{"compound": "Ti4Pd", "space_group": "I4/mmm", "method": "DFT (r2SCAN)", "unit-cell volume [Å³]": 164.6, "number of atoms in the cell": 10}
{"compound": "LaAg5In", "space_group": "Pnma", "method": "DFT (r2SCAN)", "unit cell volume [Å³]": 585.2, "number of atoms in the cell": 28}
{"compound": "LiCoRhF6", "space_group": "P4_2nm", "method": "r²SCAN+U", "cell volume [Å³]": 201.4, "number of formula units Z": 2}
{"compound": "antiperovskite Fe3PdN", "method": "DFT (PBE)", "cell volume (5 atoms) [Å³]": 57.25, "volume per atom [Å³]": 11.45}
{"compound": "SrNi2Al3", "space_group": "Cmcm", "method": "DFT (r2SCAN)", "unit cell volume (Z = 4) [Å³]": 414.5}
{"compound": "BaAg2GeS4", "space_group": "I-42m", "method": "DFT (r2SCAN)", "conventional cell volume (16 atoms) [Å³]": 379.7, "volume per atom [Å³]": 23.73}
{"compound": "BaVF4", "space_group": "Cmc2_1", "method": "DFT (r2SCAN)", "conventional cell volume [Å³]": 369.8, "number of formula units Z": 4, "volume per atom [Å³]": 15.41}
{"compound": "MoAl2", "space_group": "I4/mmm", "method": "DFT-LDA", "cell volume V [Å³]": 88.86, "number of formula units Z": 2}